orthorhombic HoCuS2 (Pnma), (100) surface plane, top layer CuS, then Ho, from the bulk band edges; DFT (r2SCAN) (remark: 4f levels left out); E_vac − E_VBM 6.16 eV
monoclinic LuBiO3 (C2/c), (11-1) surface plane, top layer O, then BiO, from the bulk band edges; hybrid DFT (HSE06); E_vac − E_VBM 7.61 eV
monoclinic SnSi6C (Cm), (010) surface plane, thickness t = 3.6 Å; DFT-PBEsol; E_vac − E_VBM 4.76 eV
CrO (Cccm), (110) surface, ending in half a plane of Cr over CrO2, from the bulk band edges; r2SCAN+U; E_vac − E_VBM 4.03 eV
triclinic C2H6K3O8P (P-1), (100) surface plane, top layer H, then half a plane of O and K, from the bulk band edges; r2SCAN+rVV10; E_vac − E_VBM 5.14 eV
rhombohedral Mg3MoO6 (R3), (11-20) surface plane, top layer O, then 2 O, from the bulk band edges; hybrid DFT (HSE06); E_vac − E_VBM 8.66 eV
monoclinic BaMo2TeO9, (001) surface plane, top layer O, then Te, from the bulk band edges; hybrid DFT (HSE06); E_vac − E_VBM 8.78 eV
tetragonal Be2GeSiN4 (I-4), (110) surface plane, top layer BeSiN2, then BeGeN2, from the bulk band edges; DFT (r2SCAN); E_vac − E_VBM 6.94 eV
Sr2MnTeO6 (I4/m), (101) surface, ending in half a plane of Mn over O, from the bulk band edges; hybrid DFT (HSE06); E_vac − E_VBM 3.86 eV
rhombohedral InAl3Sb4 (R3m), (11-20) surface plane, thickness t = 6.6 Å; DFT (r2SCAN); E_vac − E_VBM 5.08 eV
double perovskite NiMnIn2O6, (010) surface plane, top layer O, then O and InO, from the bulk band edges; hybrid DFT (HSE06); E_vac − E_VBM 7.04 eV
monoclinic SrLaGaS4 (P2_1/m), (010) surface plane, top layer S, then SrLaGaS2, from the bulk band edges; r2SCAN+rVV10; E_vac − E_VBM 5.98 eV
CaFe4O6 (Cmcm), (001) surface, ending in half a plane of O over Fe, from the bulk band edges; r2SCAN+U; E_vac − E_VBM 4.59 eV
rock-salt SrTe (Fm-3m), (110) surface, ending in SrTe over SrTe, from the bulk band edges; hybrid DFT (HSE06); E_vac − E_VBM 4.93 eV
orthorhombic Y2ZrS5 (Pnma), (110) surface plane, top layer S, then 2 S, from the bulk band edges; DFT (r2SCAN); E_vac − E_VBM 5.81 eV
tetragonal KMgP (P4/nmm), (101) surface plane, top layer K, then Mg, from the bulk band edges; DFT (r2SCAN); E_vac − E_VBM 2.81 eV
Ca3Si2O4(CN2)3 (P-31m), (10-10) surface; DFT (r2SCAN); E_vac − E_VBM 5.14 eV
WMoSeTe3, Mo_W× center in a sheet, supercell of 36 atoms; HISS (remark: doubtful); E_vac − E_VBM 5.54 eV
rhombohedral In2Ga3AsSb4 (R3m), (11-20) surface plane, thickness t = 8.8 Å; DFT (LDA); E_vac − E_VBM 4.75 eV
LaTaON2 (Fmmm), (001) surface, ending in TaON over LaN, from the bulk band edges; DFT (r2SCAN); E_vac − E_VBM 5.28 eV
orthorhombic Al5P2Sb3 (Imm2), (100) surface plane, thickness t = 4.2 Å; hybrid DFT (HSE06); E_vac − E_VBM 5.91 eV
tetragonal BaMg2As2 (I4/mmm), (100) surface plane, thickness t = 4.3 Å; hybrid DFT (HSE06); E_vac − E_VBM 4.07 eV
orthorhombic Ba5P4 (Cmce), (100) surface plane, top layer P, then 2 Ba, from the bulk band edges; r2SCAN+rVV10; E_vac − E_VBM 4.19 eV
AuSnSbTe3 (P21/m), (010) surface, 8.6 Å film; HISS; E_vac − E_VBM 5.13 eV